Task: estimate the r2SCAN+rVV10 result for Ca3LaTe4 (Cmmm).
Answer: shortest Ca–Te bond length 3.14 Å and shortest La–Te bond length 3.22 Å

Task: estimate the r2SCAN+U result for LiCrVP4O14 (P1).
Answer: shortest P–O bond length 1.49 Å, shortest V–O bond length 1.85 Å, shortest Li–O bond length 1.93 Å and shortest Cr–O bond length 1.95 Å

Q: What does r2SCAN meta-GGA give for Ti5CoN6 (C2/m)?
A: The shortest Ti–N bond length is 2.08 Å and the shortest Co–N bond length is 2.14 Å.

Q: What does r2SCAN meta-GGA give for SrAu6Zn3 (P21/c)?
A: The shortest Au–Zn bond length is 2.56 Å and the shortest Sr–Au bond length is 3.16 Å.

Task: estimate the r2SCAN+rVV10 result for CdSe (cadmium(II) selenide) (P42/mnm).
Answer: shortest Cd–Se bond length 2.62 Å

Task: estimate the r2SCAN+rVV10 result for PtRbP (P-6m2).
Answer: shortest Pt–P bond length 2.29 Å and shortest Rb–Pt bond length 3.59 Å

Task: estimate the r2SCAN meta-GGA result for Ta3Y7O18 (P-1).
Answer: shortest Ta–O bond length 1.93 Å and shortest Y–O bond length 2.19 Å

Q: What does r2SCAN meta-GGA give for YCoGa2 (Cmmm)?
A: The shortest Co–Ga bond length is 2.38 Å and the shortest Y–Ga bond length is 3.06 Å.